| Crystal | Symmetry | Case | Theory | Remark | Result |
|---|---|---|---|---|---|
| Be8OsMo3 | P3m1, No. 156 | - | r²SCAN | - | mean interband ε2 from 800 to 2500 nm 45 |
| Cr2MgO6 | Amm2, No. 38 | - | r²SCAN+U and HSE06 | - | elastic constant (C11) 210 GPa; elastic constant (C12) 31.8 GPa; elastic constant (C13) 24.2 GPa; elastic constant (C22) 141 GPa; elastic constant (C23) 48.2 GPa; elastic constant (C33) 80.4 GPa |
| Sn2GeSe3 | P3m1, No. 156 | (11-20) biaxial strain, ε∥ = +1.6%, ε⊥ = 0 | r²SCAN | - | lowest optical phonon at the zone centre (negative if imaginary) 38.71 cm⁻¹ |
| InZn2AgS4 | I-42m, No. 121 | at a temperature of 300 K | r²SCAN | - | lattice thermal conductivity within one 100 nm grain (a) 2.3 W/(m K); lattice thermal conductivity within one 100 nm grain (b) 2.3 W/(m K); lattice thermal conductivity within one 100 nm grain (c) 1.9 W/(m K) |
| 2H-aluminium nitride | - | Zr–B complex (Zr_Al–B_Al) | r²SCAN | - | lowest energy found relative to the nearest pair (charge +1, 4.37 Å apart) 0.14 eV |
| Ag3Sc3Sb4 | I-43d, No. 220 | - | r²SCAN | - | bulk over shear modulus 2.79; longitudinal sound speed 4.04 km/s; transverse sound speed 1.99 km/s; mean sound speed 2.23 km/s; Debye temperature 235 K; minimum lattice thermal conductivity 0.56 W/(m K) |
| AgSr3O4 | P4/mmm, No. 123 | - | r²SCAN | - | elastic constant (C11) 160 GPa; elastic constant (C12) 67.8 GPa; elastic constant (C13) 51.7 GPa; elastic constant (C33) 189 GPa; elastic constant (C44) 43.1 GPa; elastic constant (C66) 62.1 GPa |
| C30H38N4O6S2 | P-1, No. 2 | - | r²SCAN | - | r2SCAN gap without the coupling 3.46 eV |
| Ni3Ti5 | P4/mmm, No. 123 | - | r²SCAN+rVV10 | the magnetic order is undecided | largest atomic moment 0.33 μB; magnetisation 0.00 T; size of the spin polarisation at Fermi level 0.00 %; lead of parallel spins over the best other order -3 meV per magnetic atom |
| CoZr4Si | P4/mcc, No. 124 | - | r²SCAN | - | mean Bader basin volume (Zr) 18.2 Å³; mean Bader basin volume (Co) 19.2 Å³; mean Bader basin volume (Si) 22.0 Å³ |
| Ti6Pd5Zn | Cmmm | - | r²SCAN | - | mean Bader charge (Ti) 1.21 e; mean Bader charge (Pd) -1.32 e; mean Bader charge (Zn) -0.67 e |
| AlCo2Ir | P4/mmm, No. 123 | - | MACE-MPA-0 (machine-learned potential) | doubtful: it relaxed to a cell whose proportions differ from the given one's by over 8%; without LO-TO splitting | highest zone-center phonon 258 cm-1 |
| VBO4 | I-4, No. 82 | - | r²SCAN | - | largest longitudinal e 0.28 C/m²; size of hydrostatic d 0.0 pC/N; largest longitudinal g 133 mV m/N; largest thickness coupling k2 2.1 %; largest clamped film e31f 0.43 C/m²; largest harvesting figure 2.8 GPa |
| ScGe (010)/AlInN2 (010) [wurtzite (10-10)] interface | - | - | r²SCAN+rVV10 | - | shortest distance across 1.95 Å; interface dipole -1.26 eV |
| MnNaP | P4/nmm, No. 129 | - | r²SCAN shifted to the HSE06 gap | - | calculated onset above band gap 0.46 eV; onset of direct absorption at 10 per μm 2.54 eV; direct absorption at 589 nm 0.00 per μm; efficiency of an ideal solar cell 0.5 μm thick by direct absorption 14.6 % |
| AuHf3C | Pm-3m, No. 221 | - | r²SCAN | - | interband ε2 (0.5 eV) 7.5; interband ε2 (0.75 eV) 4.5; interband ε2 (1 eV) 10; interband ε2 (1.25 eV) 13; interband ε2 (1.5 eV) 17; interband ε2 (2 eV) 12 |
| Sc2MgIr4In | P4/mmm | - | PBEsol + SOC | - | plasma energy 4.5 eV; root mean square Fermi speed 0.63 ×10⁶ m/s; states of both spins at Fermi level 0.32 per eV per atom; electron phonon coupling lambda 0.14; transport electron phonon coupling 0.14; phonon energy below which half of the transport coupling lies 14 meV |
| VSc2C2N | P6_3/mmc, No. 194 | spin-orbit: if heavy | r²SCAN | - | resistivity at 300 K of a square wire 8 nm wide in r2SCAN, with any correction for spin-orbit coupling 31.7 μΩ cm |
| SnRh3Ni9Sb8Te7 | P3m1, No. 156 | - | r²SCAN | - | formation energy -0.30 eV/atom |
| TiSr6O8 | Fm-3m, No. 225 | O interstitial (O_i), growth conditions most conducive to defect formation | r²SCAN with HSE06 band edges | - | formation energy with Fermi level in mid gap 1.00 eV |
| AlCrTa | Imma, No. 74 | - | r²SCAN | - | largest spin moment within a sphere 2.22 μB; best other order less best altermagnet -95 meV per magnetic atom |
| Tl2CuCl3F | Immm | - | r²SCAN+U | - | nearest neighbours (Cu–F) 1.94 Å; nearest neighbours (Cu–Cl) 2.33 Å; nearest neighbours (Tl–Cl) 3.06 Å |
| GaScCa | P4/nmm, No. 129 | - | r²SCAN | - | absorption of a small sphere in water (400 to 700 nm) 16 μm²/μm³; absorption of a small sphere in water (700 to 1350 nm) 5.5 μm²/μm³ |
| YCu3Al2 | Cmcm | Zr substituting for Y, 1 in 4 | GGA-PBEsol | - | substitution energy 0.54 eV |
| C4H10CdCl4F6N2 | C2/c, No. 15 | - | r²SCAN+rVV10 | - | field gradient Vzz (N) 2.82 ×10²¹ V/m²; field gradient's asymmetry (N) 0.24; quadrupole coupling size (N) 1.39 MHz; highest NQR line (N) 1.13 MHz; field gradient Vzz (Cd) -5.78 ×10²¹ V/m²; field gradient's asymmetry (Cd) 0.06 |
| MnCa2As2 | Cmc2_1, No. 36 | - | r²SCAN | - | rms displacement at 298 K (As, a) 0.085 Å; rms displacement at 298 K (As, b) 0.096 Å; rms displacement at 298 K (As, c) 0.104 Å |
| La6N2Se3S | C2/m, No. 12 | - | r²SCAN | - | volume 24.4 Å³/atom |
| Zn2CuPdSr | Imm2, No. 44 | - | r²SCAN | - | quadrupole coupling size (Pd) 78.2 MHz; highest NQR line (Pd) 21.9 MHz; field gradient Vzz (Cu) -2.59 ×10²¹ V/m²; field gradient's asymmetry (Cu) 0.24; quadrupole coupling size (Cu) 13.8 MHz; highest NQR line (Cu) 6.96 MHz |
| Pd3SeS2 | P4_2/mmc, No. 131 | - | r²SCAN+rVV10 | - | bulk modulus 107 GPa |
| Pd4SrAs6 | C2/c, No. 15 | - | r²SCAN | - | nearest neighbours (As–As) 2.42 Å; nearest neighbours (Pd–As) 2.44 Å; nearest neighbours (Sr–Pd) 2.95 Å |
| Pt3Sn4 | R-3m | - | PBEsol + SOC | - | superconducting temperature at other mu star (0.10) 0.78 K; superconducting temperature at other mu star (0.16) 0.20 K |
| Zn3Sn3P4 | I-4m2 | - | r²SCAN+rVV10 | - | formation energy -0.16 eV/atom |